With r²SCAN, we obtain for amorphous Mo52W33B15 (remark: a learned potential made the glass; not converged) a Seebeck coefficient S at 300 K of -2.0 μV K⁻¹.
With LDA, we obtain for Ga6P2AsSb3 (P3m1) (remark: doubtful: it includes the strain energy of another functional's geometry) a heat of formation of -0.20 eV atom⁻¹.
Calculations on lanthanum tantalum oxide (LaTa7O19) (P-6c2, hexagonal) with evGW0 from r2SCAN yield a smallest direct gap from eigenvalue self-consistent GW0 of 5.23 eV.
With r²SCAN, we obtain for BiGa2Al(BO3)4 (C2, monoclinic) a calculated direct band gap of 4.75 eV and a calculated band gap in the presence of spin-orbit coupling of 3.55 eV.